- LiMoSiO$_{4}$ [Pnma, no. 62], double counting: following, bands: r2scan, kelvin: 600: r²SCAN+DMFT at 600 K, paramagnetic gap of the paramagnet by DMFT 2.5 eV, paramagnet's largest lasting local moment along one axis by DMFT 2.84 μB, largest instantaneous local moment along one axis by DMFT 2.98 μB